{"formula": "SbF3", "sg": "Ama2, No. 40", "xc": "diffusion Monte Carlo on cohesion (with LDA's fixed nodes, against r2SCAN)", "diffusion Monte Carlo correction to the cohesive energy [eV atom⁻¹]": -0.04}
{"formula": "B5H9", "sg": "I4mm, No. 107", "xc": "diffusion Monte Carlo on cohesion (with LDA's fixed nodes, against r2SCAN)", "diffusion Monte Carlo correction to the cohesive energy [eV atom⁻¹]": -0.04}